Simulation summary

| crystal | space group | method | remark | result |
|---|---|---|---|---|
| Ge2LaMn2 | I4/mmm | r²SCAN | - | magnetic moment per formula unit 0.00 μB |
| O3Sr2V | P-3m1 | r²SCAN+D3(BJ) | not the ground state | magnetic moment 3.0 μB/formula unit |
| Ir2La5O12 | C2/m | r²SCAN | - | magnetic moment per formula unit 0.00 μB |
| MgTe2Zn | P-4m2 | r²SCAN+rVV10 | - | magnetic moment 0.00 μB per formula unit |
| Cu2SiS3 | P42/mnm | r²SCAN | - | net moment per formula unit 0.00 μB |
| BCaNi4 | P6/mmm | r²SCAN | - | magnetic moment 0.00 μB/formula unit |
| CdZn2 | Fd-3m | r²SCAN | - | magnetic moment per formula unit 0.00 μB |
| Ag2GeLi2 | R-3m | r²SCAN | - | total spin moment 0.00 μB/formula unit |
| Cl2Li5N | Immm | r²SCAN | - | total spin moment 0.00 μB per formula unit |
| B4BaHN5 | P21/c | r²SCAN | - | total magnetic moment 0.00 μB per formula unit |
| Mn2CoS2O4 | Cm | PBEsol+SOC | another spin order may be lower | total spin moment 5.18 μB/formula unit |
| Li3MgNi2O6 | C2/m | r²SCAN+U | - | total magnetic moment per formula unit 1.00 μB |
| Cu12IrMg8Rh3 | R-3m | r²SCAN | - | net magnetic moment per formula unit 0.00 μB |
| AlGaN2 | P3m1 | GGA-PBE | - | magnetic moment 0.00 μB per formula unit |
| BaLu2NiO5 | Immm | PBEsol+SOC | other calculations of this phase find no net moment | total magnetic moment 1.37 μB per formula unit |
| Nb3O10Ta | P1 | r²SCAN | - | magnetic moment 0.00 μB per formula unit |